Simulation summary

With PET-OMAD-S (machine-learned potential), we obtain for CuSe2Y (P3m1, #156) a volume of the conventional unit cell of 88.85 Å³, a number of atoms in the cell of 4 and a volume per atom of 22.21 Å³. Calculations on AlCuGeSe4 (I-4, #82) with DFT-r2SCAN yield a conventional cell volume of 327.9 Å³ and a number of atoms in the cell of 14. Calculations on ordered FeIrMnAl0.25Ga0.75 (P-43m, #215) with MACE-MPA-0 (machine-learned potential) yield a volume of the unit cell of 216.7 Å³ and a number of atoms in the cell of 16. With Stillinger-Weber (force field), we obtain for ordered CdS0.8Te0.2 (R3m, #160) a volume of the conventional unit cell (hexagonal axes) of 793.8 Å³ and a number of atoms in the cell of 30. With DFT-PBEsol, we obtain for Cs3RbF4 (Pm-3m) a unit cell volume of 203.9 Å³, a number of formula units Z of 1 and a volume per atom of 25.49 Å³. With rev-vdW-DF2, we obtain for PRu2Si (P4/mmm, #123) a unit cell volume of 50.81 Å³ and a number of formula units Z of 1. With GFN1-xTB (tight binding), we obtain for laitakarite (Bi4Se3) a volume of the conventional unit cell (hexagonal axes, 21 atoms) of 576.3 Å³. With DFT-r2SCAN, we obtain for BeHV (Cmcm, #63) a cell volume V (Z = 4) of 91.08 Å³. Calculations on ordered Zr2CS0.5Se0.5 (P-6m2, #187) with r²SCAN+SOC yield a unit cell volume (8 atoms) of 128.0 Å³ and a volume per atom of 16.00 Å³. With PET-OMAD-S (machine-learned potential), we obtain for AlBa2O6Sb (Fm-3m, #225) a unit cell volume of 505.3 Å³ and a number of formula units Z of 4. With r²SCAN+rVV10, we obtain for K2IrSe6 (R-3) a unit-cell volume (hexagonal axes, Z = 3) of 685.3 Å³ and a volume per atom of 25.38 Å³. With DFT-HSE06, we obtain for ordered Ga0.6Al0.4As0.2P0.6Sb0.2 (C2, #5) a unit cell volume (40 atoms) of 899.4 Å³. With PET-OMAD-S (machine-learned potential), we obtain for AuNaSe2 (C2/m, #12) a volume of the unit cell (8 atoms) of 204.8 Å³. With DFT-r2SCAN, we obtain for MgBeSi2As3P (P1) a unit cell volume (8 atoms) of 164.1 Å³. With DFT-r2SCAN, we obtain for Ca2GaIr2 (Immm, #71) a cell volume of 203.9 Å³ and a number of atoms in the cell of 10. With PET-OMat-S (machine-learned potential), we obtain for K4SeTe (R-3m, #166) a volume of the conventional unit cell (hexagonal axes) of 766.7 Å³ and a number of formula units Z of 3. Calculations on O6Sr2TaTl (R3, #146) with DFT-PBE yield a conventional cell volume (hexagonal axes, Z = 3) of 435.9 Å³. With DFT-PBEsol, we obtain for Nb2Ta3 (I4/mmm) a unit-cell volume (10 atoms) of 176.0 Å³ and a volume per atom of 17.60 Å³. With DFT-r2SCAN, we obtain for CuF5Na (P21, #4) a volume of the conventional unit cell of 167.6 Å³, a number of atoms in the cell of 14 and a volume per atom of 11.97 Å³. Calculations on AlGa3P4 (P-4m2, #115) with GFN1-xTB (tight binding) yield a unit cell volume of 177.9 Å³ and a number of formula units Z of 1. Calculations on ordered GeTe0.5Se0.5 (Pm, #6) with DFT-r2SCAN yield a volume of the conventional unit cell of 105.1 Å³ and a number of atoms in the cell of 4. Calculations on Sc8InS4 (I4/m) with DFT-r2SCAN yield a volume of the unit cell of 537.7 Å³ and a number of formula units Z of 2. Calculations on GaLiPtTi (P4/nmm, #129) with DFT-r2SCAN yield a cell volume of 120.5 Å³, a number of atoms in the cell of 8 and a volume per atom of 15.06 Å³. With DFT-PBEsol, we obtain for CoCu2Pt3 (Pmm2, #25) a unit-cell volume of 79.76 Å³ and a number of formula units Z of 1.